Calculated properties

Q: What does r2SCAN meta-GGA give for La$_{3}$MgIn$_{12}$ in P4/mmm, tetragonal?
A: The Fermi-level density of states is 0.43 per eV per atom.

Q: What does r2SCAN meta-GGA give for Mn$_{5}$Si$_{3}$ in I4/mcm, tetragonal?
A: The Fermi-level density of states is 0.50 per eV per atom.

Task: estimate the r2SCAN meta-GGA result for Pd$_{8}$Ga$_{2}$Ge in C2/m, monoclinic.
Answer: Fermi-level density of states 0.34 per eV per atom

Task: estimate the r2SCAN meta-GGA result for Hf$_{8}$Fe$_{2}$Pt in C2/m, monoclinic.
Answer: Fermi-level density of states 0.74 per eV per atom